Calculated properties

NiPd(NH$_3$)$_4$(C$_2$O$_4$)$_2$·4H$_2$O (I222) by r2SCAN+U+rVV10 => m(Ni) 1.72 Bohr magnetons
In3TiBr6 (P21/c) by r2SCAN+U+rVV10 => m(Ti) 0.89 Bohr magnetons
yttrium neptunium phosphide YNp$_5$P$_6$ (C2/m) by r2SCAN => m(Y) 0.03 Bohr magnetons
barium actinium uranium oxide Ba$_2$AcUO$_6$ (P2$_1$/c) by r2SCAN+U => m(U) 0.91 Bohr magnetons
YHf2Co3 (P4/mmm) by r2SCAN => m(Y) -0.17 Bohr magnetons, m(Hf) -0.23 Bohr magnetons
intermetallic HfTi$_3$Zn$_8$ (P3m1) by r2SCAN => m(Hf) 0.42 Bohr magnetons
cesium rhenium fluoride CsReF$_6$ (R$\bar{3}$) by r2SCAN => m(Re) 0.91 Bohr magnetons
CoIrPd (I4mm) by r2SCAN => m(Co) 2.24 Bohr magnetons, m(Ir) 0.78 Bohr magnetons, m(Pd) 0.37 Bohr magnetons
bismuth manganese iron oxide Bi$_4$MnFe$_3$O$_{12}$ (P1) by r2SCAN+U => m(Mn) -3.25 Bohr magnetons
Ba2CaNbO6 (Fm-3m) by r2SCAN => m(Nb) -0.04 Bohr magnetons, m(O) 0.17 Bohr magnetons
lithium chromium plutonium selenide Li$_3$Cr$_2$PuSe$_6$ (C2/m) by r2SCAN => m(Cr) 3.03 Bohr magnetons, m(Pu) 4.77 Bohr magnetons
intermetallic TiTaMn$_2$ (Fm$\bar{3}$m) by r2SCAN => m(Ti) -0.36 Bohr magnetons, m(Ta) -0.22 Bohr magnetons, m(Mn) 0.72 Bohr magnetons
yttrium tin antimonide Y$_6$SnSb$_2$ (P$\bar{6}$2m) by r2SCAN+rVV10 => m(Sn) -0.06 Bohr magnetons
sodium cerium tin chloride Na$_2$CeSnCl$_8$ (P2/m) by r2SCAN+rVV10 => m(Ce) 0.80 Bohr magnetons, m(Sn) 0.17 Bohr magnetons
MnNi14Zn (Amm2) by r2SCAN => m(Mn) 3.53 Bohr magnetons, m(Zn) -0.03 Bohr magnetons
Sr$_2$CoScPO$_3$ (P4/nmm) by r2SCAN => m(Co) 0.67 Bohr magnetons
Cr$_5$Se$_6$S$_2$ (P$\bar{3}$m1) by r2SCAN => m(Se) -0.12 Bohr magnetons, m(S) -0.10 Bohr magnetons
intermetallic Gd$_5$Pt$_3$ (P6$_3$/mcm) by r2SCAN => m(Pt) -0.03 Bohr magnetons
ZnVTeO6 (C2/c) by r2SCAN => m(V) 0.77 Bohr magnetons
intermetallic LaZn (Cmcm) by r2SCAN => m(La) 0.12 Bohr magnetons
intermetallic ScFeRhIr (F$\bar{4}$3m) by r2SCAN => m(Fe) 3.54 Bohr magnetons, m(Rh) 0.70 Bohr magnetons, m(Ir) 0.62 Bohr magnetons
intermetallic FeNi$_3$Rh$_2$ (C2/m) by r2SCAN => m(Fe) 3.22 Bohr magnetons, m(Rh) 0.68 Bohr magnetons
La$_2$Y$_2$CSb$_2$ (I4/mmm) by r2SCAN+rVV10 => m(La) 0.07 Bohr magnetons, m(Y) 0.04 Bohr magnetons
Sr$_7$CaMnFe$_7$O$_{24}$ (R3m) by r2SCAN+U => m(Mn) 2.85 Bohr magnetons